DFT results

According to HSE06 with spin–orbit coupling, conduction electrons in ordered Cd₀.₅Zn₀.₅O (Pmn2₁, #31) has a Seebeck coefficient S at T = 900 K and doping concentration 1e+18 cm⁻³ of -434 μV/K, a Seebeck coefficient S at T = 900 K and doping concentration 1e+19 cm⁻³ of -242 μV/K and a Seebeck coefficient S at T = 900 K and doping concentration 1e+20 cm⁻³ of -92 μV/K.
According to r2SCAN with spin–orbit coupling, conduction electrons in sodium titanium oxide (Na₄Ti₅O₁₂) (C2/m, #12) (remark: The electrons are so heavy that they may hop rather than move in bands, which the calculation assumes) has a Seebeck coefficient S at T = 900 K and doping concentration 1e+18 cm⁻³ of -844 μV/K, a Seebeck coefficient S at T = 900 K and doping concentration 1e+19 cm⁻³ of -646 μV/K, a Seebeck coefficient S at T = 900 K and doping concentration 1e+20 cm⁻³ of -447 μV/K and a Seebeck coefficient S at T = 900 K and doping concentration 1e+21 cm⁻³ of -250 μV/K.
At the HSE06 with spin–orbit coupling level, holes in mercury gallium selenide (HgGa₂Se₂) (R-3m, #166) shows a Seebeck coefficient S at T = 900 K and doping concentration 1e+18 cm⁻³ of 634 μV/K, a Seebeck coefficient S at T = 900 K and doping concentration 1e+19 cm⁻³ of 436 μV/K, a Seebeck coefficient S at T = 900 K and doping concentration 1e+20 cm⁻³ of 249 μV/K and a Seebeck coefficient S at T = 900 K and doping concentration 1e+21 cm⁻³ of 124 μV/K.
According to HSE06 with spin–orbit coupling, conduction electrons in ordered CaTe₀.₈Se₀.₂ (Immm, #71) has a Seebeck coefficient S at T = 900 K and doping concentration 1e+18 cm⁻³ of -623 μV/K, a Seebeck coefficient S at T = 900 K and doping concentration 1e+19 cm⁻³ of -425 μV/K, a Seebeck coefficient S at T = 900 K and doping concentration 1e+20 cm⁻³ of -233 μV/K and a Seebeck coefficient S at T = 900 K and doping concentration 1e+21 cm⁻³ of -82 μV/K.
At the HSE06 with spin–orbit coupling level, conduction electrons in ScSr₂O₃F (P4/nmm, #129) shows a Seebeck coefficient S at T = 900 K and doping concentration 1e+18 cm⁻³ of -538 μV/K, a Seebeck coefficient S at T = 900 K and doping concentration 1e+19 cm⁻³ of -341 μV/K and a Seebeck coefficient S at T = 900 K and doping concentration 1e+20 cm⁻³ of -157 μV/K.
According to HSE06 with spin–orbit coupling, electrons in Sr2MgCrN4 (Pmmn) has a Seebeck coefficient S at T = 900 K and doping concentration 1e+18 cm⁻³ of -690 μV/K, a Seebeck coefficient S at T = 900 K and doping concentration 1e+19 cm⁻³ of -492 μV/K, a Seebeck coefficient S at T = 900 K and doping concentration 1e+20 cm⁻³ of -295 μV/K and a Seebeck coefficient S at T = 900 K and doping concentration 1e+21 cm⁻³ of -113 μV/K.
At the HSE06 with spin–orbit coupling level, electrons in YInF6 (Fm-3m) shows a Seebeck coefficient S at T = 900 K and doping concentration 1e+18 cm⁻³ of -581 μV/K, a Seebeck coefficient S at T = 900 K and doping concentration 1e+19 cm⁻³ of -384 μV/K, a Seebeck coefficient S at T = 900 K and doping concentration 1e+20 cm⁻³ of -195 μV/K and a Seebeck coefficient S at T = 900 K and doping concentration 1e+21 cm⁻³ of -62 μV/K.
At the r2SCAN with spin–orbit coupling level, holes in CsLuW2O8 (P2/c) (remark: The holes are so heavy that they may hop rather than move in bands, which the calculation assumes) shows a Seebeck coefficient S at T = 900 K and doping concentration 1e+18 cm⁻³ of 862 μV/K, a Seebeck coefficient S at T = 900 K and doping concentration 1e+19 cm⁻³ of 664 μV/K, a Seebeck coefficient S at T = 900 K and doping concentration 1e+20 cm⁻³ of 465 μV/K and a Seebeck coefficient S at T = 900 K and doping concentration 1e+21 cm⁻³ of 267 μV/K.
According to r2SCAN with spin–orbit coupling, holes in CaSO₄·2H₂O gypsum (remark: The holes are so heavy that they may hop rather than move in bands, which the calculation assumes) has a Seebeck coefficient S at T = 900 K and doping concentration 1e+18 cm⁻³ of 925 μV/K, a Seebeck coefficient S at T = 900 K and doping concentration 1e+19 cm⁻³ of 726 μV/K, a Seebeck coefficient S at T = 900 K and doping concentration 1e+20 cm⁻³ of 528 μV/K and a Seebeck coefficient S at T = 900 K and doping concentration 1e+21 cm⁻³ of 330 μV/K.
At the HSE06 with spin–orbit coupling level, conduction electrons in strontium calcium oxide (Sr₂CaO₃) (Fddd, #70) shows a Seebeck coefficient S at T = 900 K and doping concentration 1e+18 cm⁻³ of -659 μV/K, a Seebeck coefficient S at T = 900 K and doping concentration 1e+19 cm⁻³ of -461 μV/K, a Seebeck coefficient S at T = 900 K and doping concentration 1e+20 cm⁻³ of -266 μV/K and a Seebeck coefficient S at T = 900 K and doping concentration 1e+21 cm⁻³ of -96 μV/K.
According to HSE06 with spin–orbit coupling, holes in potassium gold chloride (KAuCl₄) (P2₁/c, #14) has a Seebeck coefficient S at T = 900 K and doping concentration 1e+18 cm⁻³ of 768 μV/K, a Seebeck coefficient S at T = 900 K and doping concentration 1e+19 cm⁻³ of 569 μV/K, a Seebeck coefficient S at T = 900 K and doping concentration 1e+20 cm⁻³ of 371 μV/K and a Seebeck coefficient S at T = 900 K and doping concentration 1e+21 cm⁻³ of 176 μV/K.
According to r2SCAN with spin–orbit coupling, conduction electrons in calcium copper scandium telluride (CaCuScTe₃) (P2₁/m, #11) (remark: The undoped crystal's own electrons and holes change the coefficient by 10 μV/K or more up to 10¹⁸ per cm³ at 300 K, up to 10¹⁹ at 600 K and up to 10²⁰ at 900 K, and the second set's often at heavier doping and lower temperature too. Those values hang on the gap, and on giving electrons and holes the same relaxation time. r2SCAN usually makes a gap too narrow. HSE06 gives these bands a gap of 0.70 eV) has a Seebeck coefficient S at T = 900 K and doping concentration 1e+18 cm⁻³ of -22 μV/K, a Seebeck coefficient S at T = 900 K and doping concentration 1e+19 cm⁻³ of -89 μV/K, a Seebeck coefficient S at T = 900 K and doping concentration 1e+20 cm⁻³ of -178 μV/K and a Seebeck coefficient S at T = 900 K and doping concentration 1e+21 cm⁻³ of -62 μV/K.
At the HSE06 with spin–orbit coupling level, holes in titanium iron silicide (TiFe₄Si₃) (P4/mmm, #123) shows a Seebeck coefficient S at T = 900 K and doping concentration 1e+18 cm⁻³ of 604 μV/K, a Seebeck coefficient S at T = 900 K and doping concentration 1e+19 cm⁻³ of 468 μV/K and a Seebeck coefficient S at T = 900 K and doping concentration 1e+20 cm⁻³ of 276 μV/K.
According to r2SCAN with spin–orbit coupling, holes in barium strontium calcium telluride (Ba₃SrCa₂Te₆) (C2/m, #12) has a Seebeck coefficient S at T = 900 K and doping concentration 1e+18 cm⁻³ of 618 μV/K, a Seebeck coefficient S at T = 900 K and doping concentration 1e+19 cm⁻³ of 421 μV/K, a Seebeck coefficient S at T = 900 K and doping concentration 1e+20 cm⁻³ of 231 μV/K and a Seebeck coefficient S at T = 900 K and doping concentration 1e+21 cm⁻³ of 79 μV/K.
At the HSE06 with spin–orbit coupling level, holes in ordered AlSb₀.₅As₀.₅ (I-42d, #122) shows a Seebeck coefficient S at T = 900 K and doping concentration 1e+18 cm⁻³ of 645 μV/K, a Seebeck coefficient S at T = 900 K and doping concentration 1e+19 cm⁻³ of 448 μV/K, a Seebeck coefficient S at T = 900 K and doping concentration 1e+20 cm⁻³ of 259 μV/K and a Seebeck coefficient S at T = 900 K and doping concentration 1e+21 cm⁻³ of 111 μV/K.
At the r2SCAN with spin–orbit coupling level, conduction electrons in ordered Hf₀.₅Zr₀.₅O₂ (P4/nbm, #125) shows a Seebeck coefficient S at T = 900 K and doping concentration 1e+18 cm⁻³ of -626 μV/K, a Seebeck coefficient S at T = 900 K and doping concentration 1e+19 cm⁻³ of -428 μV/K, a Seebeck coefficient S at T = 900 K and doping concentration 1e+20 cm⁻³ of -237 μV/K and a Seebeck coefficient S at T = 900 K and doping concentration 1e+21 cm⁻³ of -89 μV/K.
At the r2SCAN with spin–orbit coupling level, holes in glaserite-type Cr₂NaK₃O₈ (remark: The holes are so heavy that they may hop rather than move in bands, which the calculation assumes) shows a Seebeck coefficient S at T = 900 K and doping concentration 1e+18 cm⁻³ of 894 μV/K, a Seebeck coefficient S at T = 900 K and doping concentration 1e+19 cm⁻³ of 695 μV/K, a Seebeck coefficient S at T = 900 K and doping concentration 1e+20 cm⁻³ of 497 μV/K and a Seebeck coefficient S at T = 900 K and doping concentration 1e+21 cm⁻³ of 298 μV/K.
At the HSE06 with spin–orbit coupling level, conduction electrons in hexagonal perovskite MgRbH₃ (P6₃/mmc, #194) shows a Seebeck coefficient S at T = 900 K and doping concentration 1e+18 cm⁻³ of -513 μV/K, a Seebeck coefficient S at T = 900 K and doping concentration 1e+19 cm⁻³ of -317 μV/K and a Seebeck coefficient S at T = 900 K and doping concentration 1e+20 cm⁻³ of -137 μV/K.
According to HSE06 with spin–orbit coupling, holes in CaLa2Ta2N6 (I4/mmm) has a Seebeck coefficient S at T = 900 K and doping concentration 1e+18 cm⁻³ of 68 μV/K, a Seebeck coefficient S at T = 900 K and doping concentration 1e+19 cm⁻³ of 412 μV/K, a Seebeck coefficient S at T = 900 K and doping concentration 1e+20 cm⁻³ of 236 μV/K and a Seebeck coefficient S at T = 900 K and doping concentration 1e+21 cm⁻³ of 88 μV/K.
At the DFT-HSE06 level, conduction electrons in lithium samarium germanide (LiSmGe) (P-62m, #189) shows a Seebeck coefficient S at T = 900 K and doping concentration 1e+20 cm⁻³ of -68 μV/K and a Seebeck coefficient S at T = 900 K and doping concentration 1e+21 cm⁻³ of -31 μV/K.
According to HSE06 with spin–orbit coupling, holes in AlVO4 (C2/m) has a Seebeck coefficient S at T = 900 K and doping concentration 1e+18 cm⁻³ of 870 μV/K, a Seebeck coefficient S at T = 900 K and doping concentration 1e+19 cm⁻³ of 672 μV/K, a Seebeck coefficient S at T = 900 K and doping concentration 1e+20 cm⁻³ of 474 μV/K and a Seebeck coefficient S at T = 900 K and doping concentration 1e+21 cm⁻³ of 276 μV/K.
According to HSE06 with spin–orbit coupling, holes in spinel Al₂CdS₄ has a Seebeck coefficient S at T = 900 K and doping concentration 1e+18 cm⁻³ of 789 μV/K, a Seebeck coefficient S at T = 900 K and doping concentration 1e+19 cm⁻³ of 590 μV/K, a Seebeck coefficient S at T = 900 K and doping concentration 1e+20 cm⁻³ of 392 μV/K and a Seebeck coefficient S at T = 900 K and doping concentration 1e+21 cm⁻³ of 194 μV/K.
At the r2SCAN with spin–orbit coupling level, holes in Ba₃AsN (P6₃/mmc, #194) (remark: The undoped crystal's own electrons and holes change the coefficient by 10 μV/K or more up to 10¹⁸ per cm³ at 900 K, and the second set's often at heavier doping and lower temperature too. Those values hang on the gap, and on giving electrons and holes the same relaxation time. r2SCAN usually makes a gap too narrow. HSE06 gives these bands a gap of 1.40 eV) shows a Seebeck coefficient S at T = 900 K and doping concentration 1e+18 cm⁻³ of 568 μV/K, a Seebeck coefficient S at T = 900 K and doping concentration 1e+19 cm⁻³ of 390 μV/K, a Seebeck coefficient S at T = 900 K and doping concentration 1e+20 cm⁻³ of 224 μV/K and a Seebeck coefficient S at T = 900 K and doping concentration 1e+21 cm⁻³ of 135 μV/K.
According to r2SCAN with spin–orbit coupling, electrons in MgCN2 (P63/mmc) has a Seebeck coefficient S at T = 900 K and doping concentration 1e+18 cm⁻³ of -728 μV/K, a Seebeck coefficient S at T = 900 K and doping concentration 1e+19 cm⁻³ of -530 μV/K, a Seebeck coefficient S at T = 900 K and doping concentration 1e+20 cm⁻³ of -334 μV/K and a Seebeck coefficient S at T = 900 K and doping concentration 1e+21 cm⁻³ of -155 μV/K.